First-principles data

When ZnBeTe2 (space group Cm) is calculated with r²SCAN+rVV10, the vibrational entropy (50 K) is 19.2 J/(mol K), the vibrational entropy (100 K) is 50.8 J/(mol K), the vibrational entropy (200 K) is 100.0 J/(mol K), the vibrational entropy (298 K) is 134.0 J/(mol K), the vibrational entropy (600 K) is 200.0 J/(mol K) and the vibrational entropy (1000 K) is 250.0 J/(mol K).
We ran DFT (r2SCAN) on Y₃NS₃ (space group Pnma) and found that its vibrational entropy (50 K) is 14.0 J/(mol K), its vibrational entropy (100 K) is 54.6 J/(mol K), its vibrational entropy (200 K) is 133.0 J/(mol K), its vibrational entropy (298 K) is 191.1 J/(mol K), its vibrational entropy (600 K) is 305.2 J/(mol K) and its vibrational entropy (1000 K) is 392.7 J/(mol K).
When beta-K2SO4-type Cs₂SeO₄ (space group Pnma) is calculated with DFT (r2SCAN), the vibrational entropy (50 K) is 49.7 J/(mol K), the vibrational entropy (100 K) is 107.8 J/(mol K), the vibrational entropy (200 K) is 183.4 J/(mol K), the vibrational entropy (298 K) is 235.9 J/(mol K), the vibrational entropy (600 K) is 343.0 J/(mol K) and the vibrational entropy (1000 K) is 427.7 J/(mol K). Experiment gives Cs2SeO4 (Pnma) a standard entropy of 218 J/(mol K) (orthorhombic).
When double perovskite Ca₂FeSbO₆ is calculated with r²SCAN+U, the vibrational entropy (50 K) is 7 J/(mol K), the vibrational entropy (100 K) is 38 J/(mol K), the vibrational entropy (200 K) is 118 J/(mol K), the vibrational entropy (298 K) is 188 J/(mol K), the vibrational entropy (600 K) is 340 J/(mol K) and the vibrational entropy (1000 K) is 462 J/(mol K).
We ran DFT (r2SCAN) on Cs2LiVO4 (space group Cmc21) and found that its vibrational entropy (50 K) is 37.6 J/(mol K), its vibrational entropy (100 K) is 88.8 J/(mol K), its vibrational entropy (200 K) is 167.2 J/(mol K), its vibrational entropy (298 K) is 225.6 J/(mol K), its vibrational entropy (600 K) is 347.2 J/(mol K) and its vibrational entropy (1000 K) is 444.0 J/(mol K).
When VWO4 (space group P-1) is calculated with r²SCAN+U, the vibrational entropy (50 K) is 4.8 J/(mol K), the vibrational entropy (100 K) is 20.4 J/(mol K), the vibrational entropy (200 K) is 62.4 J/(mol K), the vibrational entropy (298 K) is 101.4 J/(mol K), the vibrational entropy (600 K) is 190.2 J/(mol K) and the vibrational entropy (1000 K) is 262.2 J/(mol K).
We ran r²SCAN+rVV10 on RbNdS₂ (space group R3̄m) and found that its vibrational entropy (50 K) is 19.2 J/(mol K), its vibrational entropy (100 K) is 54.4 J/(mol K), its vibrational entropy (200 K) is 109.2 J/(mol K), its vibrational entropy (298 K) is 146.0 J/(mol K), its vibrational entropy (600 K) is 213.6 J/(mol K) and its vibrational entropy (1000 K) is 264.4 J/(mol K).
We ran DFT (r2SCAN) on Y3AlO6 (space group Cmc21) and found that its vibrational entropy (50 K) is 8 J/(mol K), its vibrational entropy (100 K) is 38 J/(mol K), its vibrational entropy (200 K) is 113 J/(mol K), its vibrational entropy (298 K) is 181 J/(mol K), its vibrational entropy (600 K) is 330 J/(mol K) and its vibrational entropy (1000 K) is 452 J/(mol K).
When Si(SO₄)₂ (space group C2/m) is calculated with r²SCAN+rVV10, the vibrational entropy (50 K) is 15 J/(mol K), the vibrational entropy (100 K) is 43 J/(mol K), the vibrational entropy (200 K) is 102 J/(mol K), the vibrational entropy (298 K) is 157 J/(mol K), the vibrational entropy (600 K) is 295 J/(mol K) and the vibrational entropy (1000 K) is 419 J/(mol K).
When KLiS (space group P4/nmm) is calculated with DFT (r2SCAN), the vibrational entropy (50 K) is 6.9 J/(mol K), the vibrational entropy (100 K) is 25.8 J/(mol K), the vibrational entropy (200 K) is 61.2 J/(mol K), the vibrational entropy (298 K) is 86.7 J/(mol K), the vibrational entropy (600 K) is 136.5 J/(mol K) and the vibrational entropy (1000 K) is 174.0 J/(mol K).
When In5As3S3 (space group Pmm2) is calculated with r²SCAN+rVV10, the vibrational entropy (50 K) is 73 J/(mol K), the vibrational entropy (100 K) is 165 J/(mol K), the vibrational entropy (200 K) is 310 J/(mol K), the vibrational entropy (298 K) is 409 J/(mol K), the vibrational entropy (600 K) is 594 J/(mol K) and the vibrational entropy (1000 K) is 733 J/(mol K).
When BiPdSbO6 (space group P312) is calculated with DFT (r2SCAN), the vibrational entropy (50 K) is 16.2 J/(mol K), the vibrational entropy (100 K) is 50.4 J/(mol K), the vibrational entropy (200 K) is 120.6 J/(mol K), the vibrational entropy (298 K) is 181.8 J/(mol K), the vibrational entropy (600 K) is 315.9 J/(mol K) and the vibrational entropy (1000 K) is 424.8 J/(mol K).